DFT results

1. tetragonal Ga4 Ge1 Sb2 Te1 [No. 121]: r²SCAN+rVV10 and r²SCAN α_h 0.093, binding energy of the hole polaron 2.2 meV, average LO phonon energy 24 meV
2. tetragonal Hf5 Se4 [No. 87]: r²SCAN elastic modulus c16 7.2 GPa